Formula	Space group	Functional	Width of the hyperbolic region [eV]	Mean imaginary part of the interband dielectric function from 800 to 2500 nm
CaMg2Au4	Immm, #71	r²SCAN	0.00	43
Ca2Ir3AlSi4	P-4m2, #115	r²SCAN	0.00	39